Simulation summary

| Formula | Space group | Case | Functional | Remark | Result | expt. |
|---|---|---|---|---|---|---|
| orthorhombic Rb2NbSeI2Br3 | #42 | - | DFT-r2SCAN | doubtful | hole mass (harmonic mean over directions) 1.153 m_e | - |
| tetragonal AgAs2P(102) surface | #122 | - | r2SCAN+rVV10 | may be polar | surface energy 0.54 J/m2 | - |
| monoclinic Sr4BiO7 | #4 | - | r2SCAN shifted to the HSE06 gap | - | refractive index at long wavelengths 1.95; electronic permittivity 3.79; refractive index at 589 nm 2.07; birefringence at long wavelengths 0.098; birefringence at 589 nm 0.181; onset of direct absorption at 1 per μm 2.48 eV | - |
| Lu2Mo2C3 | C2/m | - | DFT-r2SCAN | - | interband ε2 (0.5 eV) 35; interband ε2 (0.75 eV) 33; interband ε2 (1 eV) 26; interband ε2 (1.25 eV) 23; interband ε2 (1.5 eV) 22; interband ε2 (2 eV) 15 | - |
| triclinic Ag9BS6 | #1 | - | DFT-r2SCAN | - | energy above hull 0.0 meV/atom; cohesive energy 3.30 eV/atom; density 6.51 g/cm³ | - |
| Ti3Pt2In3 | P-62m | - | DFT-r2SCAN | - | plasma frequency 2.95 eV; rms Fermi velocity 4.32 ×10⁵ m/s; resistivity times mean free path 27.0 ×10⁻¹⁶ Ω m²; lowest plasma frequency 1.85 eV; highest plasma frequency 4.39 eV; resistivity times mean free path along best axis 13.0 ×10⁻¹⁶ Ω m² | - |
| hexagonal Rb3AuO | #194 | - | r2SCAN+rVV10 | - | electron effective mass 0.64 m_e | - |
| tetragonal Ca6AgZn | #139 | - | DFT-r2SCAN | metallic, and in good metals electrons carry most of the heat | bulk over shear modulus 1.74; longitudinal sound speed 4.07 km/s; transverse sound speed 2.32 km/s; mean sound speed 2.58 km/s; Debye temperature 238 K; minimum lattice thermal conductivity 0.47 W/(m K) | - |
| Li3NbO4 | P2/c | - | DFT-r2SCAN | - | electron mass (at 16° from the normal to the ab plane) 1.4 m_e; electron mass (along b) 2.1 m_e; electron mass (at 16° from a) 3.2 m_e | - |
| cubic Laves phase YbFe2 | - | - | DFT-r2SCAN | - | volume 16.6 Å³/atom | - |
| monoclinic Pb2TcBr8 | #12 | - | r2SCAN+rVV10 | - | mean Bader basin volume (Pb) 25.7 Å³; mean Bader basin volume (Tc) 14.0 Å³; mean Bader basin volume (Br) 36.9 Å³ | - |
| hexagonal BaAl2O4 | #173 | O-site vacancy, on the 6c site with fractional coordinates (0.18, 0.68, 0.74) | r2SCAN with HSE06 band edges | further charges may be stable | zero phonon line (hole capture at charge 0) 3.04 eV; relaxation energy (hole capture at charge 0) 1.44 eV; mean phonon energy (hole capture at charge 0) 63 meV; lower bound on the Huang Rhys factor (hole capture at charge 0) 23.0; classical barrier to nonradiative capture (hole capture at charge 0) 0.44 eV; emission peak if radiative (hole capture at charge 0) 1.60 eV | - |
| Mg2TeS | P3m1 | interstitial S | r2SCAN+rVV10 with HSE06 band edges | further charges may be stable | zero phonon line (hole capture at charge -1) 1.31 eV; relaxation energy (hole capture at charge -1) 1.22 eV; mean phonon energy (hole capture at charge -1) 14 meV; lower bound on the Huang Rhys factor (hole capture at charge -1) 86.1; classical barrier to nonradiative capture (hole capture at charge -1) 0.00 eV | - |
| tetragonal YZn3GaBi4 | #107 | - | r2SCAN+rVV10 | - | magnetic moment 0.00 μB/atom | - |
| hexagonal NbMn2(10-10) surface | #194 | - | DFT-r2SCAN | - | surface energy 2.24 J/m2 | - |
| L10 MnPd | - | - | DFT-r2SCAN | not the ground state; without LO-TO splitting | highest zone-center phonon 213 cm-1 | - |
| monoclinic LuVO4 | #15 | Ir on the vanadium site, 1/4 substitution | DFT-HSE06 | - | theoretical widest gap near the Fermi level 1.839 eV; theoretical gap between filled and empty levels 1.839 eV; net spin moment of the cell 2 μB; largest spin moment on one atom 1.159 μB | undoped LuVO4 (I41/amd): band gap 3.8 eV (single crystal) |
| tetragonal Sr2Pd4SbAs3 | #115 | - | DFT-r2SCAN | - | states at Fermi level with spin-orbit coupling 0.46 per eV per atom | - |
| monoclinic Ag2Zn4Al3 | #12 | - | DFT-r2SCAN | - | interband ε2 (3 eV) 11; interband ε2 (5 eV) 2.2 | - |
| rhombohedral ordered In0.5Al0.5Sb | #160 | - | r2SCAN+rVV10 | - | shear modulus 26.8 GPa; Young's modulus 68.4 GPa; Poisson ratio 0.28; density 5.03 g/cm³; hydrostatic bulk modulus 51.2 GPa; universal anisotropy index 0.52 | - |
| orthorhombic Pd3Pt2Cu3 | #71 | - | DFT-r2SCAN | - | plasma frequency 5.25 eV; rms Fermi velocity 4.71 ×10⁵ m/s; resistivity times mean free path 10.1 ×10⁻¹⁶ Ω m²; lowest plasma frequency 4.69 eV; highest plasma frequency 5.86 eV; resistivity times mean free path along best axis 9.06 ×10⁻¹⁶ Ω m² | - |
| Zr/AlGaSb2(110) stack | - | - | DFT-r2SCAN | - | interface energy -0.53 J/m² | - |
| orthorhombic Rb2S5(001)/cubic Si(110) junction | - | - | r2SCAN+rVV10 | - | work of separation 1.16 J/m²; shortest distance across 2.15 Å; interface dipole -1.83 eV | - |
| SrCaPtAg | Amm2 | - | DFT-r2SCAN | - | states at the Fermi level per eV per atom of its element (Sr 4d) 0.42; states at the Fermi level per eV per atom of its element (Ca 3d) 0.25; states at the Fermi level per eV per atom of its element (Pt 5d) 0.13; states at the Fermi level per eV per atom of its element (Ag 4d) 0.019 | - |